Computed values

[r2SCAN+rVV10] BaYb2Se4 (space group Pnma): density of states at the Fermi level with spin-orbit coupling = 1.05 per eV per atom